Computed values

rev-vdW-DF2 predicts that antimonselite (Sb2Se3) has a volume of the conventional unit cell of 547.1 Å³ and a number of formula units Z of 4.
r2SCAN+rVV10 predicts that C1 Cl2 Nb2 in R-3m has a volume of the conventional unit cell (hexagonal axes, Z = 3) of 239.1 Å³ and a volume per atom of 15.94 Å³.
r2SCAN+rVV10 predicts that RbAmCl6 in C2/m has a volume of the conventional unit cell (Z = 2) of 477.1 Å³.
PET-OMAD-S (machine-learned potential) gives N-phase NaNbO3 a volume of the conventional unit cell (hexagonal axes, 30 atoms) of 359.5 Å³.